Formula & Space group & Theory & Result & lab value \\
\hline
Al4ZnIr3Ca2 & No. 115 & DFT (r2SCAN) & convex hull distance ΔE_hull 96 meV atom⁻¹; cohesion energy 4.83 eV/atom; Fermi-level density of states 0.45 per eV per atom; band-structure Sommerfeld coefficient γ_band 10.6 mJ/(mol K²); theoretical density 7.59 g cm⁻³; E_form (SOC) -0.675 eV/atom & - \\
FeCo2Si & No. 225 & DFT (r2SCAN) & CV at 50 K 7.6 J/(mol K); CV at 100 K 38.4 J/(mol K); CV at 200 K 75.2 J/(mol K); CV at 298 K 87.6 J/(mol K); CV at 600 K 96.4 J/(mol K); CV at 1000 K 98.4 J/(mol K) & - \\
platinum monoboride (PtB) & No. 2 & DFT (r2SCAN) & convex hull distance ΔE_hull 62 meV atom⁻¹; cohesion energy 6.09 eV/atom; Fermi-level density of states 0.20 per eV per atom; band-structure Sommerfeld coefficient γ_band 0.94 mJ/(mol K²); theoretical density 14.55 g cm⁻³; E_form (SOC) -0.133 eV/atom & PtB (P63/mmc): density = 17.253 g/cm³ (X-ray) \\
InGa3S4 & Pm & DFT-PBEsol & direction-averaged optical dielectric constant 9.310; mean linear expansion coefficient α at 300 K 8.635 ppm/°C; mode-averaged Grüneisen parameter at T = 300 K 0.299; CP(T = 300 K) 182.24 J/(mol K); entropy at 298.15 K 247.12 J/(mol K); long-wavelength refractive index n∞ averaged over polarisation directions 3.051 & - \\
MnCrVS4 & Cm & DFT (r2SCAN) & CV at 50 K 24.5 J/(mol K); CV at 100 K 78.4 J/(mol K); CV at 200 K 136.5 J/(mol K); CV at 298 K 155.4 J/(mol K); CV at 600 K 169.4 J/(mol K); CV at 1000 K 172.9 J/(mol K) & - \\
GaCoNb & No. 160 & DFT (r2SCAN) & convex hull distance ΔE_hull 111 meV atom⁻¹; cohesion energy 4.93 eV/atom; Fermi-level density of states 0.25 per eV per atom; band-structure Sommerfeld coefficient γ_band 1.77 mJ/(mol K²); theoretical density 8.35 g cm⁻³ & - \\
Bi2AlIn & No. 122 & r2SCAN+rVV10 & convex hull distance ΔE_hull 13 meV atom⁻¹; cohesion energy 2.88 eV/atom; Fermi-level density of states 0.003 per eV per atom; band-structure Sommerfeld coefficient γ_band 0.032 mJ/(mol K²); theoretical density 6.70 g cm⁻³; E_form (SOC) 0.017 eV/atom & - \\
CuPd2Mg & No. 123 & DFT (r2SCAN) & convex hull distance ΔE_hull 6 meV atom⁻¹; cohesion energy 3.92 eV/atom; Fermi-level density of states 0.22 per eV per atom; band-structure Sommerfeld coefficient γ_band 2.04 mJ/(mol K²); theoretical density 8.79 g cm⁻³ & - \\